According to r2SCAN+U, CoAs2O6 (P-31m) has a net spin moment of 0.00 Bohr magnetons per atom. At the HSE06 level, a (001) slab of Ta2Rh2In (about 8 Å thick (on the ordered crystal's own axes), with V for the outermost Ta) shows a net spin moment of 1.00 Bohr magnetons per atom. At the r2SCAN level, K4BeP2 (Fdd2) shows a net spin moment of 0.00 Bohr magnetons per atom. At the PBEsol+SOC level, Sr2FeCuO4 (C2/m) (2 + 2 superlattice) (remark: not the ground state) shows a net spin moment of 0.37 Bohr magnetons per atom. At the r2SCAN+U level, GdTiMoO6 (P21/c) (remark: the magnetic order is undecided) shows a net spin moment of 0.67 Bohr magnetons per atom. At the r2SCAN level, Na5Hf3Ti4Te14 (R-3m) (remark: the magnetic order is undecided) shows a net spin moment of 0.16 Bohr magnetons per atom. At the r2SCAN level, Ba2ReO3N (Immm) shows a net spin moment of 0.00 Bohr magnetons per atom. At the r2SCAN level, Ba4Ir2O9 (P63/mmc) shows a net spin moment of 0.00 Bohr magnetons per atom. According to r2SCAN+rVV10, La2CoSb3 (P-1) has a net spin moment of 0.00 Bohr magnetons per atom. At the r2SCAN level, hematophanite (Pb4Fe3O8Cl) (at 6 GPa) shows a net spin moment of 0.92 Bohr magnetons per atom. According to r2SCAN, Co2MnSn (Fm-3m) has a net spin moment of 1.30 Bohr magnetons per atom. Measurements on it find a saturation moment per atom of 1.27 μB. At the r2SCAN level, CoBe5 (F-43m) shows a net spin moment of 0.02 Bohr magnetons per atom.